Calculated properties

| Crystal | Symmetry | Case | Method | Remark | Result |
|---|---|---|---|---|---|
| PtIn4 | P4/nbm | - | r2SCAN | doubtful | N(E) within ~0.2 eV of E_F 0.364 states/eV per atom |
| Mo2Au | I4/mmm | - | LAK | - | N(E) within ~0.2 eV of E_F 0.645 states/eV per atom; avg. Fermi velocity v_F 5.802 10⁵ m/s |
| SmPd3B | Pm-3m, #221 | - | WC | - | N(E) within ~0.2 eV of E_F 3.676 states/eV per atom; DOS spin polarization near E_F 78.93 %; largest atomic spin magnetic moment 5.508 Bohr magnetons |
| Rh3PtGa2 | P2/m, #10 | - | PBEsol | - | N(E) within ~0.2 eV of E_F 0.686 states/eV per atom; polycrystalline shear modulus in the Voigt-Reuss-Hill approximation 94.85 GPa; Hill-averaged Young's modulus 251.0 GPa; Poisson's ratio (Voigt–Reuss–Hill average) 0.323; polycrystalline longitudinal sound velocity 5.301 km/s; transverse acoustic velocity v_T in polycrystalline form 2.710 km/s |
| LaCo2Ge2 | I4/mmm | - | r2SCAN | - | N(E) within ~0.2 eV of E_F 0.703 states/eV per atom |
| cupric oxide | P42/mmc, #131 | - | LDA | - | N(E) within ~0.2 eV of E_F 0.549 states/eV per atom; avg. Fermi velocity v_F 3.041 10⁵ m/s |
| CaHfNi2 | P4/mmm, #123 | (110) slab, 9.1 Å film | PBEsol | doubtful | N(E) within ~0.2 eV of E_F 0.701 states/eV per atom |
| Ag4SrAs2 | R-3m, #166 | - | PBEsol+D3(BJ) | - | N(E) within ~0.2 eV of E_F 0.121 states/eV per atom |
| tantalum diselenide | - | two-dimensional (2D) nanosheet, two layers, parallel, Se over a deeper Se | r²SCAN+D3(BJ) | - | N(E) within ~0.2 eV of E_F 0.548 states/eV per atom; bilayer E_bind per unit area 0.458 J m-2 |
| LaAg3Zn | Cm, #8 | - | LDA | - | N(E) within ~0.2 eV of E_F 0.497 states/eV per atom |
| chromium monoboride | Cmcm, #63 | - | SCAN+rVV10 | - | N(E) within ~0.2 eV of E_F 0.592 states/eV per atom; avg. Fermi velocity v_F 3.650 10⁵ m/s |
| Ti3Os | Immm, #71 | - | r²SCAN+rVV10 | - | N(E) within ~0.2 eV of E_F 0.995 states/eV per atom; avg. Fermi velocity v_F 2.770 10⁵ m/s |
| Ni5SbTe2 | I4/mmm | - | HISS | - | N(E) within ~0.2 eV of E_F 0.339 states/eV per atom |
| MgIn3O | Pm-3m, #221 | - | PBEsol | - | N(E) within ~0.2 eV of E_F 0.451 states/eV per atom; single-crystal elastic constant C11 44.93 GPa; single-crystal elastic constant C12 54.67 GPa; single-crystal elastic constant C44 -6.99 GPa |
| SrScAs | P4/nmm, #129 | - | WC | - | N(E) within ~0.2 eV of E_F 0.934 states/eV per atom |
| Zn3CuO4 | P-43m, #215 | - | r2SCAN | doubtful: the average over energy may be far from the value at the Fermi level itself, and can even change the other way | N(E) within ~0.2 eV of E_F 0.599 states/eV per atom |
| NbCo2Sb | Fm-3m, #225 | - | SCAN | - | N(E) within ~0.2 eV of E_F 0.465 states/eV per atom; avg. Fermi velocity v_F 3.051 10⁵ m/s; DOS spin polarization near E_F 76.06 %; largest atomic spin magnetic moment 1.523 Bohr magnetons |
| Mo2Nb2CN3 | Pmm2 | - | vdW-DF-cx | - | N(E) within ~0.2 eV of E_F 0.269 states/eV per atom |
| W2MoGeC4 | P3m1, #156 | on the lattice of W2MoSiC4 | PBEsol | - | N(E) within ~0.2 eV of E_F 0.474 states/eV per atom |
| Cu2HgTe2 | Pmmn, #59 | - | r2SCAN | doubtful | N(E) within ~0.2 eV of E_F 0.389 states/eV per atom |
| Mg2LaZn2 | - | (100) thin film, about 9 Å thick (on the ordered crystal's own axes), with Y for the outermost La | r2SCAN | - | N(E) within ~0.2 eV of E_F 0.673 states/eV per atom |
| CeCo3B2 | P6/mmm, #191 | +1% biaxial strain in the (0001) plane | r2SCAN | - | N(E) within ~0.2 eV of E_F 0.524 states/eV per atom; ΔE vs. the undeformed cell 1.955 meV/atom; average in-plane normal stress (+ tensile, − compressive) 2.872 GPa |
| LaCoRh | Imma | - | PBEsol | not the ground state | N(E) within ~0.2 eV of E_F 0.978 states/eV per atom; DOS spin polarization near E_F -38.58 %; polycrystalline shear modulus in the Voigt-Reuss-Hill approximation 32.60 GPa; Hill-averaged Young's modulus 90.33 GPa; largest atomic spin magnetic moment 0.692 Bohr magnetons; Poisson's ratio (Voigt–Reuss–Hill average) 0.385 |
| UPdGa | P-62m, #189 | - | LDA | - | N(E) within ~0.2 eV of E_F 1.973 states/eV per atom; DOS spin polarization near E_F 71.15 %; largest atomic spin magnetic moment 1.759 Bohr magnetons |
| GeC | P-4m2 | on the lattice of SiC | MS2 | - | N(E) within ~0.2 eV of E_F 0.273 states/eV per atom |
| Sc2IrPd | P4/mmm, #123 | - | r²SCAN+SOC | - | N(E) within ~0.2 eV of E_F 0.426 states/eV per atom |
| TiFeCuIn | F-43m, #216 | - | LAK | not the ground state; doubtful | N(E) within ~0.2 eV of E_F 0.447 states/eV per atom; avg. Fermi velocity v_F 4.485 10⁵ m/s; DOS spin polarization near E_F -1.35 %; largest atomic spin magnetic moment 2.847 Bohr magnetons |
| LaAu2AgAl2 | P-3m1 | on the lattice of SrAu2AgAl2 | OFR2 | - | N(E) within ~0.2 eV of E_F 0.499 states/eV per atom |
| Hf6TeSe3 | Amm2 | +0.5% biaxial strain in the (001) plane | HSE06+D3(BJ) | - | N(E) within ~0.2 eV of E_F 0.275 states/eV per atom; ΔE vs. the undeformed cell 0.957 meV/atom; average in-plane normal stress (+ tensile, − compressive) 1.446 GPa |
| ThBi | R-3m | +1% uniaxial strain along [0001] | PBEsol | - | N(E) within ~0.2 eV of E_F 1.032 states/eV per atom; avg. Fermi velocity v_F 5.672 10⁵ m/s; uniaxial stress (tension positive) 0.703 GPa |
| TiNi4Al5 | P4/mmm, #123 | (110) slab, 8.1 Å film | PBEsol | - | N(E) within ~0.2 eV of E_F 0.585 states/eV per atom |
| PtAl7 | P-1, #2 | - | PBEsol | - | N(E) within ~0.2 eV of E_F 0.332 states/eV per atom; polycrystalline shear modulus in the Voigt-Reuss-Hill approximation 49.96 GPa; Hill-averaged Young's modulus 130.1 GPa; Poisson's ratio (Voigt–Reuss–Hill average) 0.302; polycrystalline longitudinal sound velocity 5.845 km/s; transverse acoustic velocity v_T in polycrystalline form 3.112 km/s |